r2SCAN+rVV10 gives amorphous Sn43Ga37Al13Zn7 oxide (remark: a learned potential made the glass) a specific mass of 5.69 g cm⁻³.
r2SCAN+rVV10 predicts that Br7Hg2IMo3 in P-1 has a volumetric mass density of 5.94 g cm⁻³ and a cohesive energy E_c of 3.03 eV/atom.
r2SCAN predicts that GeRb2Te4Zn in I-42m has a volumetric mass density of 4.90 g cm⁻³, an E_compound − E_competing phases of 6 meV/atom and a cohesive energy E_c of 2.72 eV/atom.
r2SCAN gives intermetallic La5AgAl2 in I4/mcm a volumetric mass density of 5.68 g cm⁻³.
r2SCAN+rVV10 predicts that amorphous Al0.7Ta0.24Ti0.06O1.77 (remark: a learned potential made the glass) has a specific mass of 4.89 g cm⁻³.
r2SCAN+rVV10 gives F2Ge2S3 in P-3c1 a volumetric mass density of 2.99 g cm⁻³, an E_compound − E_competing phases of 87 meV/atom and a cohesive energy E_c of 3.82 eV/atom.
As measured, unstrained InN (cubic, F-43m) has a density of 6.97 g/cm³ (X-ray). r2SCAN predicts that InN in F-43m (-1.5% biaxial strain in the (110) plane) has a volumetric mass density of 6.971 g cm⁻³, a mean nearest-neighbour (NN) spacing of 2.149 Å, a shortest center-to-vertex distance in the In coordination polyhedron of 2.149 Å, a first-shell In bond distance (max.) of 2.156 Å and a perpendicular strain ε_⊥ along the (110) normal of 1.263 %.
r2SCAN+rVV10 gives amorphous La0.56Al0.44O1.5 (remark: a learned potential made the glass) a gravimetric density of 5.133 g cm⁻³, a Young modulus of 86.715 GPa, an average cation coordination of 5.596, a mean bond distance of 2.254 Å and an energy of formation ΔE_f of -3.515 eV/atom.